Calculated properties

Pb2YPaS6 (R3) was studied in r²SCAN+rVV10, where its electron density of states mass equals 31 m_e, its effective density of conduction states at 300 K equals 4.4e+21 per cm³, its distance to the next conduction band equals 0.11 eV, its hole mass equals 2.8 m_e, its hole density of states mass equals 5.5 m_e and its effective density of valence states at 300 K equals 3.3e+20 per cm³. ζ-V2O5 (C2/m) (at 600 K) was studied in r2SCAN, where its median free path (heat carriers) equals 9.6 nm, its median speed (heat carriers) equals 3.1 km/s and its median lifetime (heat carriers) equals 2.7 ps.